LDA run on sodium strontium tin oxide NaSrSn₂O₆ (Cmmm) finished: unit cell volume = 255.0 Å³, number of atoms in the cell = 20, volume per atom = 12.75 Å³
TM run on WRh₅ intermetallic (P6̄2m) finished: unit-cell volume (Z = 1) = 83.87 Å³
PBEsol run on gallium scandium indium nitride GaScIn₂N₄ (C2/m) finished: unit cell volume (16 atoms) = 183.4 Å³
r²SCAN+rVV10 run on TaMoCoPt intermetallic (Pmmm) finished: volume of the unit cell = 57.77 Å³, number of formula units Z = 1